First-principles data

crystal & symmetry & functional & remark & result \\
\hline
RbMnGaF$_6$ & Imma & r2SCAN & - & magnetic moment per formula unit 0.00 μB \\
CdAl$_3$P$_3$Se & P3m1 & r²SCAN+rVV10 & - & net magnetic moment 0.00 μB/formula unit \\
Co$_4$Ni & Immm & BEEF-vdW & - & net magnetisation 7.33 μB per formula unit \\
YbTe3O8 & P-1 & r2SCAN & - & net magnetic moment 0.00 μB per formula unit \\
CuTiTaO$_5$ & P2$_1$ & r2SCAN & - & total spin moment 0.00 μB/formula unit \\
TlAm2F8 & C2/m & r2SCAN & - & total magnetic moment 0.00 μB/formula unit \\
hexagonal iron germanide & - & r²SCAN+rVV10 & the magnetic order is undecided & net moment per formula unit 0.00 μB \\
La$_4$Cu$_6$MnS$_{10}$ & P-1 & revPBE & in its own antiferromagnetic order & total magnetic moment 0.00 μB/formula unit \\